Computed values

r²SCAN+rVV10 run on orthorhombic Sr₃P₂H₄ (space group Pna2₁) finished: net magnetic moment = 0.00 μB per atom